- iridium tantalum oxide (IrTaO$_{4}$) in I4$_{1}$md: DFT-r2SCAN unit cell volume (Z = 4) 272.5 Å³, volume per atom 11.35 Å³
- Nb3Rh in Pm-3n: DFT-PBEsol unit cell volume 133.3 Å³, number of atoms in the cell 8
- Ca$_{2}$LaPt$_{2}$PdGa$_{3}$ in Amm2: DFT-r2SCAN unit-cell volume 368.7 Å³, number of atoms in the cell 18
- BaLaAlO4 in I4mm: DFT-PBEsol unit-cell volume (14 atoms) 186.5 Å³
- HfTi$_{2}$SiC$_{4}$ in P3m1: DFT (LDA) cell volume (Z = 1) 100.2 Å³, volume per atom 12.52 Å³
- sodium lithium oxide (Na$_{5}$LiO$_{3}$) in C2/m: DFT-PBE volume of the unit cell (36 atoms) 508.3 Å³
- TlBSe$_{2}$S in Cc: r2SCAN+rVV10 volume of the unit cell (20 atoms) 457.6 Å³
- praseodymium yttrium hydride (PrY$_{2}$H$_{6}$) in Immm: r2SCANh unit cell volume (18 atoms) 225.7 Å³